When ordered GeTe0.5Se0.5 (R3m, rhombohedral) (temperature: 600, bands: hse06, carriers: holes, doping: 19) is calculated with AMSET without the carriers' screening of phonons (r²SCAN's bands fitted to HSE06's, with spin-orbit coupling), the Fröhlich scattering rate for holes in the pristine material at 600 K is 48.5 per ps and the AMSET thermopower at 600 K for 10¹⁹ cm⁻³ hole doping is 360 uV/K.